crystal, space group, method, result
CoPdZn₂, "P4/mmm, #123", DFT (r2SCAN), "ε″ (interband, 3 eV) 10; ε″ (interband, 5 eV) 7.4"
BaGe₆, "Cmcm, #63", DFT (r2SCAN), "ε″ (interband, 3 eV) 25; ε″ (interband, 5 eV) 8.4"
YRh3Ga2, P6/mmm, DFT (r2SCAN), "ε″ (interband, 0.5 eV) 67; ε″ (interband, 0.75 eV) 41; ε″ (interband, 1 eV) 50; ε″ (interband, 1.25 eV) 33; ε″ (interband, 1.5 eV) 21; ε″ (interband, 2 eV) 20"
SrMgInGe₂, "I-4m2, #119", DFT (r2SCAN), "ε″ (interband, 0.5 eV) 25; ε″ (interband, 0.75 eV) 17; ε″ (interband, 1 eV) 12; ε″ (interband, 1.25 eV) 13; ε″ (interband, 1.5 eV) 16; ε″ (interband, 2 eV) 17"
CaSc2Ga6, P6/mmm, DFT (r2SCAN), "ε″ (interband, 3 eV) 16; ε″ (interband, 5 eV) 8.2"
Mg₅ZrRh₆, "Cmmm, #65", DFT (r2SCAN), "ε″ (interband, 3 eV) 10; ε″ (interband, 5 eV) 7.7"
Sr₄Tl₂N, "I4₁/amd, #141", DFT (r2SCAN), "ε″ (interband, 0.5 eV) 8.5; ε″ (interband, 0.75 eV) 13; ε″ (interband, 1 eV) 16; ε″ (interband, 1.25 eV) 16; ε″ (interband, 1.5 eV) 18; ε″ (interband, 2 eV) 17"
Cu₃AsO₄, "P-43m, #215", DFT (r2SCAN), "ε″ (interband, 0.5 eV) 5.2; ε″ (interband, 0.75 eV) 6.6; ε″ (interband, 1 eV) 4.6; ε″ (interband, 1.25 eV) 3.8; ε″ (interband, 1.5 eV) 3.3; ε″ (interband, 2 eV) 2.7"
Ag4GaAl3, C2/m, DFT (r2SCAN), "ε″ (interband, 0.5 eV) 136; ε″ (interband, 0.75 eV) 58; ε″ (interband, 1 eV) 34; ε″ (interband, 1.25 eV) 22; ε″ (interband, 1.5 eV) 17; ε″ (interband, 2 eV) 17"
ZrGaSi, "Cmcm, #63", DFT (r2SCAN), "ε″ (interband, 3 eV) 21; ε″ (interband, 5 eV) 12"
SrIn5Al, P4/mmm, DFT (r2SCAN), "ε″ (interband, 0.5 eV) 129; ε″ (interband, 0.75 eV) 56; ε″ (interband, 1 eV) 42; ε″ (interband, 1.25 eV) 36; ε″ (interband, 1.5 eV) 28; ε″ (interband, 2 eV) 16"
Sc3Mg3PdGe2, P-62m, DFT (r2SCAN), "ε″ (interband, 0.5 eV) 21; ε″ (interband, 0.75 eV) 34; ε″ (interband, 1 eV) 34; ε″ (interband, 1.25 eV) 22; ε″ (interband, 1.5 eV) 23; ε″ (interband, 2 eV) 18"
SmRh₂Ge₂, "I4/mmm, #139", DFT (r2SCAN), "ε″ (interband, 3 eV) 11; ε″ (interband, 5 eV) 9.2"
Dy3InN, Pm-3m, DFT (r2SCAN), "ε″ (interband, 3 eV) 13; ε″ (interband, 5 eV) 7.9"
Y₅Ge₃C, "P6₃/mcm, #193", DFT (r2SCAN), "ε″ (interband, 3 eV) 12; ε″ (interband, 5 eV) 10"
Y₃PtTe, "P2₁/m, #11", r2SCAN+rVV10, "ε″ (interband, 0.5 eV) 36; ε″ (interband, 0.75 eV) 33; ε″ (interband, 1 eV) 29; ε″ (interband, 1.25 eV) 24; ε″ (interband, 1.5 eV) 22; ε″ (interband, 2 eV) 12"
Mg3AuN, Pm-3m, DFT (r2SCAN), "ε″ (interband, 0.5 eV) 32; ε″ (interband, 0.75 eV) 22; ε″ (interband, 1 eV) 20; ε″ (interband, 1.25 eV) 30; ε″ (interband, 1.5 eV) 20; ε″ (interband, 2 eV) 8.2"
Mg5Ir2Cu, Pbam, DFT (r2SCAN), "ε″ (interband, 3 eV) 10; ε″ (interband, 5 eV) 4.3"
PdAu₅Zn₆, "Immm, #71", DFT (r2SCAN), "ε″ (interband, 0.5 eV) 48; ε″ (interband, 0.75 eV) 25; ε″ (interband, 1 eV) 9.5; ε″ (interband, 1.25 eV) 4.8; ε″ (interband, 1.5 eV) 3.6; ε″ (interband, 2 eV) 3.9"
Zr3NbN3, Cmcm, DFT (r2SCAN), "ε″ (interband, 0.5 eV) 49; ε″ (interband, 0.75 eV) 36; ε″ (interband, 1 eV) 28; ε″ (interband, 1.25 eV) 27; ε″ (interband, 1.5 eV) 20; ε″ (interband, 2 eV) 17"
Y₂IrAgC, "P4/mmm, #123", DFT (r2SCAN), "ε″ (interband, 3 eV) 12; ε″ (interband, 5 eV) 6.0"
MoRh, "P4/mmm, #123", DFT (r2SCAN), "ε″ (interband, 0.5 eV) 22; ε″ (interband, 0.75 eV) 28; ε″ (interband, 1 eV) 40; ε″ (interband, 1.25 eV) 55; ε″ (interband, 1.5 eV) 56; ε″ (interband, 2 eV) 42"
La₃GaN, "Pm-3m, #221", r2SCAN+rVV10, "ε″ (interband, 0.5 eV) 2.9; ε″ (interband, 0.75 eV) 19; ε″ (interband, 1 eV) 20; ε″ (interband, 1.25 eV) 30; ε″ (interband, 1.5 eV) 39; ε″ (interband, 2 eV) 17"
Mg₈Pt₂Ag, "C2/m, #12", DFT (r2SCAN), "ε″ (interband, 0.5 eV) 111; ε″ (interband, 0.75 eV) 59; ε″ (interband, 1 eV) 48; ε″ (interband, 1.25 eV) 33; ε″ (interband, 1.5 eV) 25; ε″ (interband, 2 eV) 13"